First-principles data

Formula & Symmetry & Method & Result \\
\hline
SrOsTeO6 & P312 & DFT-r2SCAN & unit-cell volume (Z = 1) 129.7 Å³; volume per atom 14.41 Å³ \\
monoclinic BeCd$_3$Se$_2$Te$_2$ & C2, monoclinic & TM & unit-cell volume 443.5 Å³; number of formula units Z 2 \\
cubic PbWO$_3$ & Pm$\bar{3}$m, cubic & vdW-DF3-opt1 & unit-cell volume 63.78 Å³; number of atoms in the cell 5 \\
cubic RhPdAs & F$\bar{4}$3m, cubic & vdW-DF3-opt1 & unit-cell volume (Z = 4) 193.0 Å³ \\
tetragonal TaCuAl$_2$ & P4/mmm, tetragonal & DFT-r2SCAN & unit-cell volume (4 atoms) 58.68 Å³ \\
orthorhombic Ca$_4$AgCuN$_2$ & Amm2, orthorhombic & PET-OMAD-S (machine-learned potential) & unit-cell volume (Z = 2) 306.3 Å³ \\
AgPb2Zn2GaW2O12 & Pm & r2SCAN+U & unit-cell volume 300.4 Å³; number of atoms in the cell 20; volume per atom 15.02 Å³ \\
cubic Ni$_6$TeO$_8$ & Fm$\bar{3}$m, cubic & r2SCAN+U & unit-cell volume 621.0 Å³; number of atoms in the cell 60 \\